DFT-r2SCAN run on sodium lithium copper phosphide NaLiCuP in Pmn21 finished: unit cell volume = 310.7 Å³, number of atoms in the cell = 16
DFT-r2SCAN run on PtAg4Au7 in P-1 finished: unit cell volume = 206.2 Å³, number of formula units Z = 1, volume per atom = 17.18 Å³
DFT-PBE run on cobalt nickel silicide CoNiSi4 in P4/mmm finished: cell volume (Z = 1) = 77.92 Å³
AM05 run on W2Si3Ge in Amm2 finished: unit cell volume (12 atoms) = 163.6 Å³